DFT results

- TiP2 (C2/m): r2SCAN meta-GGA volume of the conventional unit cell 186.0 Å³, number of atoms in the cell 12
- monoclinic calcium yttrium scandium telluride (Ca4YScTe6) (C2/m, #12): DFT (PBEsol) unit cell volume 696.9 Å³, number of atoms in the cell 24, volume per atom 29.04 Å³
- Pb2Si3Ge5 (R3m): HSE06 hybrid DFT unit cell volume (hexagonal axes) 752.9 Å³, number of atoms in the cell 30
- rutile germanium oxide: rigid-ion Morse (force field) unit-cell volume 56.42 Å³, number of atoms in the cell 6, volume per atom 9.404 Å³
- ZrSn3S8 (R-3m): DFT-LDA unit cell volume (hexagonal axes) 799.6 Å³, number of formula units Z 3
- cubic V-W compound V3W (Fm-3m, #225): r2SCAN meta-GGA unit cell volume (16 atoms) 222.3 Å³
- LuHf2B6 (R-3m): PET-OMAD-S (machine-learned potential) unit-cell volume (hexagonal axes) 271.3 Å³, number of atoms in the cell 27
- WSSe (P3m1): rVV10 unit cell volume (12 atoms) 239.2 Å³
- monoclinic lanthanum lead iodide (La2PbI2) (C2/m, #12): r2SCAN+D3(BJ) volume of the unit cell (Z = 2) 405.5 Å³
- orthorhombic Mo2GeSi3 (Aem2, #39): DFT (PBEsol) unit cell volume 328.5 Å³, number of formula units Z 4
- tetragonal cadmium magnesium tungsten oxide (Cd2MgWO6) (I4/m, #87): DFT (PBE) unit-cell volume 239.3 Å³, number of formula units Z 2, volume per atom 11.96 Å³
- hexagonal barium silver phosphide (BaAgP) (P63/mmc, #194): r2SCAN meta-GGA unit cell volume (Z = 2) 157.0 Å³, volume per atom 26.17 Å³
- Cd3B2Pb3C2 (P-6m2): DFT (PBE) volume of the unit cell 198.0 Å³, number of formula units Z 1, volume per atom 19.80 Å³
- monoclinic LiBiO2(OH)2 (P21/c, #14): r2SCAN+D4 volume of the conventional unit cell 149.3 Å³, number of atoms in the cell 16
- cubic Ca(OH)F (P213, #198): r2SCAN meta-GGA cell volume V (Z = 4) 183.7 Å³
- orthorhombic Al5N3PAs (C2221, #20): DFT (PBEsol) conventional cell volume 562.7 Å³, number of formula units Z 4
- tetragonal magnesium silver gallium telluride (Mg2AgGaTe4) (I-42m, #121): r2SCAN meta-GGA volume of the unit cell (16 atoms) 516.2 Å³
- monoclinic SnGeSi6O16 (C2, #5): rigid-ion Morse (force field) cell volume 711.7 Å³, number of formula units Z 2, volume per atom 14.83 Å³
- V3Nb3Pt2 (R32): r2SCAN meta-GGA unit cell volume (hexagonal axes, 24 atoms) 373.1 Å³
- ceria (cerium(IV) oxide): r2SCAN+U volume of the conventional unit cell (12 atoms) 160.9 Å³, volume per atom 13.41 Å³
- monoclinic iron titanium oxide (Fe4Ti2O9) (Cc, #9): r2SCAN+U cell volume V (Z = 4) 625.2 Å³
- ZrTaNb2 (Fm-3m): DFT-LDA volume of the unit cell (16 atoms) 287.8 Å³
- Cd3BeS3Se (P4/mmm): DFT (PBEsol) conventional cell volume (Z = 1) 152.0 Å³, volume per atom 18.99 Å³
- hafnium zirconate (HfZrO4) (P21/m, #11): DFT (PBE) volume of the conventional unit cell (12 atoms) 136.6 Å³, volume per atom 11.39 Å³